compound	symmetry	theory	result
SrZn2Sb2	P-3m1, No. 164	r2SCAN+rVV10	convex hull distance ΔE_hull 0.0 meV per atom; E_coh 2.77 eV/atom; density of states at the Fermi level 0.01 per eV per atom; Sommerfeld constant without mass enhancement 0.10 mJ/(mol K²); ρ 5.73 g/cm³; formation energy with SOC -0.593 eV/atom
SnSbP2	R-3m, No. 166	r2SCAN	convex hull distance ΔE_hull 123 meV per atom; E_coh 3.05 eV/atom; density of states at the Fermi level 0.47 per eV per atom; Sommerfeld constant without mass enhancement 4.40 mJ/(mol K²); ρ 5.77 g/cm³; formation energy with SOC 0.101 eV/atom
Au6Ga2Sn	C2/m, No. 12	r2SCAN	convex hull distance ΔE_hull 56 meV per atom; E_coh 3.35 eV/atom; density of states at the Fermi level 0.31 per eV per atom; Sommerfeld constant without mass enhancement 6.66 mJ/(mol K²); ρ 13.83 g/cm³; formation energy with SOC -0.078 eV/atom
VMn2Ru3	P4/mmm, No. 123	r2SCAN	convex hull distance ΔE_hull 0.0 meV per atom; E_coh 5.25 eV/atom; density of states at the Fermi level 0.38 per eV per atom; Sommerfeld constant without mass enhancement 5.40 mJ/(mol K²); ρ 9.51 g/cm³
V2FePtN	P4/mmm, No. 123	r2SCAN	convex hull distance ΔE_hull 137 meV per atom; E_coh 5.58 eV/atom; density of states at the Fermi level 0.74 per eV per atom; Sommerfeld constant without mass enhancement 8.70 mJ/(mol K²); ρ 10.2 g/cm³; formation energy with SOC -0.683 eV/atom
Mg2Au2Ga3	C2/m, No. 12	r2SCAN	convex hull distance ΔE_hull 67 meV per atom; E_coh 3.00 eV/atom; density of states at the Fermi level 0.26 per eV per atom; Sommerfeld constant without mass enhancement 4.34 mJ/(mol K²); ρ 8.48 g/cm³; formation energy with SOC -0.333 eV/atom
CoNiCu	P4/nmm, No. 129	r2SCAN	convex hull distance ΔE_hull 36 meV per atom; E_coh 4.41 eV/atom; density of states at the Fermi level 0.65 per eV per atom; Sommerfeld constant without mass enhancement 4.59 mJ/(mol K²); ρ 9.23 g/cm³
BaLaZn10	Pmmm	r2SCAN	convex hull distance ΔE_hull 39 meV per atom; E_coh 1.99 eV/atom; density of states at the Fermi level 0.35 per eV per atom; Sommerfeld constant without mass enhancement 10.0 mJ/(mol K²); ρ 6.88 g/cm³